First-principles data

DFT (PBEsol) run on YCoSn [Pnma, #62] finished: unit cell volume = 233.9 Å³, number of formula units Z = 4
DFT (PBEsol) run on fcc Sb finished: volume of the conventional unit cell = 104.8 Å³, number of atoms in the cell = 4
revTPSS run on CaMgCu4 [F-43m, #216] finished: unit cell volume = 365.5 Å³, number of atoms in the cell = 24, volume per atom = 15.23 Å³
DFT (r2SCAN) run on NiCuAl2 [P3m1] finished: cell volume V = 52.30 Å³, number of atoms in the cell = 4, volume per atom = 13.08 Å³